Calculated properties

Mn₃Cr₃Te₂O₁₆ in P1 was studied in r²SCAN+U shifted to the HSE06 gap, where its calculated onset above band gap equals 0.22 eV, its onset of direct absorption at 10 per μm equals 2.89 eV, its direct absorption at 589 nm equals 6.9 per μm and its efficiency of an ideal solar cell 0.5 μm thick by direct absorption equals 23.2 %.
CsRbMgPb in P2₁/m was studied in r²SCAN shifted to the HSE06 gap, where its calculated onset above band gap equals 0.38 eV, its onset of direct absorption at 10 per μm equals 1.37 eV, its direct absorption at 589 nm equals 69 per μm and its efficiency of an ideal solar cell 0.5 μm thick by direct absorption equals 4.1 %.
Within r²SCAN shifted to the HSE06 gap + spin-orbit coupling, Ag₅BiTe₄ in Pmmn is found to have a calculated onset above band gap of 0.31 eV, an onset of direct absorption at 10 per μm of 1.22 eV, a direct absorption at 589 nm of 44 per μm and an efficiency of an ideal solar cell 0.5 μm thick by direct absorption of 7.3 %.
InSnSe3 in P-31m was studied in r²SCAN+rVV10 shifted to the HSE06 gap, where its calculated onset above band gap equals 0.78 eV, its onset of direct absorption at 10 per μm equals 2.09 eV, its direct absorption at 589 nm equals 10 per μm and its efficiency of an ideal solar cell 0.5 μm thick by direct absorption equals 11.5 %.
Within r²SCAN+rVV10 shifted to the HSE06 gap, Cs5In(P2Se6)2 in P42/m is found to have a calculated onset above band gap of 0.64 eV, an onset of direct absorption at 10 per μm of 3.52 eV, a direct absorption at 589 nm of 0.024 per μm and an efficiency of an ideal solar cell 0.5 μm thick by direct absorption of 9.2 %.
Within r²SCAN+rVV10 shifted to the HSE06 gap, C₁₂H₇NO₃ in P1̄ is found to have a calculated onset above band gap of 0.09 eV, an onset of direct absorption at 10 per μm of 3.10 eV, a direct absorption at 589 nm of 0.00 per μm and an efficiency of an ideal solar cell 0.5 μm thick by direct absorption of 4.9 %.
Bi₃SeCl₇ in P3m1 was studied in r²SCAN shifted to the HSE06 gap + spin-orbit coupling, where its calculated onset above band gap equals 0.30 eV, its onset of direct absorption at 10 per μm equals 2.86 eV, its direct absorption at 589 nm equals 0.00 per μm and its efficiency of an ideal solar cell 0.5 μm thick by direct absorption equals 6.9 %.
Within r²SCAN+U shifted to the HSE06 gap, MnIn₂TeO₈ in Cmmm is found to have a calculated onset above band gap of 0.23 eV, an onset of direct absorption at 10 per μm of 3.53 eV, a direct absorption at 589 nm of 0.00 per μm and an efficiency of an ideal solar cell 0.5 μm thick by direct absorption of 6.5 %.
YbHAt in P4/nmm was studied in r²SCAN+rVV10 shifted to the HSE06 gap, where its calculated onset above band gap equals 0.21 eV, its onset of direct absorption at 10 per μm equals 3.09 eV, its direct absorption at 589 nm equals 0.00 per μm and its efficiency of an ideal solar cell 0.5 μm thick by direct absorption equals 12.6 %.
Within r²SCAN+rVV10 shifted to the HSE06 gap, UGeTe4 in Cmc21 is found to have a calculated onset above band gap of 0.03 eV, an onset of direct absorption at 10 per μm of 1.84 eV, a direct absorption at 589 nm of 16 per μm and an efficiency of an ideal solar cell 0.5 μm thick by direct absorption of 31.4 %.
CoFeO(BO₃) warwickite in Pnma was studied in r²SCAN+U shifted to the HSE06 gap, where its calculated onset above band gap equals 0.61 eV, its onset of direct absorption at 10 per μm equals 3.15 eV, its direct absorption at 589 nm equals 0.00 per μm and its efficiency of an ideal solar cell 0.5 μm thick by direct absorption equals 6.8 %.
Ba2PuPoO6 in C2/m was studied in r²SCAN shifted to the HSE06 gap, where its calculated onset above band gap equals 0.67 eV, its onset of direct absorption at 10 per μm equals 3.25 eV, its direct absorption at 589 nm equals 0.00 per μm and its efficiency of an ideal solar cell 0.5 μm thick by direct absorption equals 2.1 %.
Within r²SCAN+rVV10 shifted to the HSE06 gap, Ag₂SnTe₂ in C2/c is found to have a calculated onset above band gap of 0.43 eV, an onset of direct absorption at 10 per μm of 1.24 eV, a direct absorption at 589 nm of 65 per μm and an efficiency of an ideal solar cell 0.5 μm thick by direct absorption of 14.0 %.
NaCuZrS3 in Cmcm was studied in r²SCAN shifted to the HSE06 gap, where its calculated onset above band gap equals 0.05 eV, its onset of direct absorption at 10 per μm equals 2.57 eV, its direct absorption at 589 nm equals 3.8 per μm and its efficiency of an ideal solar cell 0.5 μm thick by direct absorption equals 29.9 %.
Tl2SrPuS4 in P2/m was studied in r²SCAN+rVV10 shifted to the HSE06 gap, where its calculated onset above band gap equals 0.38 eV, its onset of direct absorption at 10 per μm equals 2.24 eV, its direct absorption at 589 nm equals 5.9 per μm and its efficiency of an ideal solar cell 0.5 μm thick by direct absorption equals 18.6 %.
Gd₂SiAt₂ in P3̄m1 was studied in r²SCAN+rVV10 shifted to the HSE06 gap, where its calculated onset above band gap equals 0.33 eV, its onset of direct absorption at 10 per μm equals 0.79 eV, its direct absorption at 589 nm equals 24 per μm and its efficiency of an ideal solar cell 0.5 μm thick by direct absorption equals 8.3 %.
AgScSe₂ in P4̄2₁m was studied in r²SCAN shifted to the HSE06 gap, where its calculated onset above band gap equals 0.68 eV, its onset of direct absorption at 10 per μm equals 2.45 eV, its direct absorption at 589 nm equals 1.7 per μm and its efficiency of an ideal solar cell 0.5 μm thick by direct absorption equals 14.6 %.
CaMg₂AsN in P4/mmm was studied in r²SCAN shifted to the HSE06 gap, where its calculated onset above band gap equals 0.09 eV, its onset of direct absorption at 10 per μm equals 1.90 eV, its direct absorption at 589 nm equals 12 per μm and its efficiency of an ideal solar cell 0.5 μm thick by direct absorption equals 19.0 %.
HgIn₂NpCl₆ in R3 was studied in r²SCAN+rVV10 shifted to the HSE06 gap, where its calculated onset above band gap equals 0.07 eV, its onset of direct absorption at 10 per μm equals 2.31 eV, its direct absorption at 589 nm equals 0.00 per μm and its efficiency of an ideal solar cell 0.5 μm thick by direct absorption equals 16.2 %.
Within r²SCAN+rVV10 shifted to the HSE06 gap, CsPbPdCl₆ in C2 is found to have a calculated onset above band gap of 0.42 eV, an onset of direct absorption at 10 per μm of 3.15 eV, a direct absorption at 589 nm of 0.00 per μm and an efficiency of an ideal solar cell 0.5 μm thick by direct absorption of 10.5 %.
Within r²SCAN+rVV10 shifted to the HSE06 gap, KLuPo₂ in P6₃/mmc is found to have a calculated onset above band gap of 0.55 eV, an onset of direct absorption at 10 per μm of 2.61 eV, a direct absorption at 589 nm of 0.00 per μm and an efficiency of an ideal solar cell 0.5 μm thick by direct absorption of 12.2 %.
Within r²SCAN shifted to the HSE06 gap, Cu₃NbTeSe₃ in R3m is found to have a calculated onset above band gap of 0.66 eV, an onset of direct absorption at 10 per μm of 2.74 eV, a direct absorption at 589 nm of 0.00 per μm and an efficiency of an ideal solar cell 0.5 μm thick by direct absorption of 8.0 %.
KPbMnBr₆ in P3̄1c was studied in r²SCAN+U+rVV10 shifted to the HSE06 gap, where its calculated onset above band gap equals 0.44 eV, its direct absorption at 589 nm equals 6.5 per μm and its efficiency of an ideal solar cell 0.5 μm thick by direct absorption equals 10.8 %.
Within r²SCAN+U shifted to the HSE06 gap, beta-FeMoO4 in C2/m is found to have a calculated onset above band gap of 0.28 eV, an onset of direct absorption at 10 per μm of 3.19 eV, a direct absorption at 589 nm of 0.00 per μm and an efficiency of an ideal solar cell 0.5 μm thick by direct absorption of 10.7 %.